{"compound": "La5InGa4 intermetallic", "space_group": "P4/mmm, No. 123", "method": "r²SCAN", "width of the energy range where the principal components of Re ε differ in sign [eV]": 0.00, "average interband dielectric loss factor ε″ over the 800–2500 nm band": 41}
{"compound": "strontium yttrium scandium selenide (Sr2YScSe4)", "space_group": "P2/m, No. 10", "method": "r2SCAN+rVV10", "width of the energy range where the principal components of Re ε differ in sign [eV]": 0.00, "average interband dielectric loss factor ε″ over the 800–2500 nm band": 4.0}